We ran SCAN0 on trigonal Cd₆SrRa₂As₆ (P3̄1m) (remark: doubtful: it includes the strain energy of another functional's geometry) and found that its energy relative to the composition-weighted average of RaCd₂As₂ and SrCd₂As₂ in their P3̄m1 forms is 11.49 meV/atom.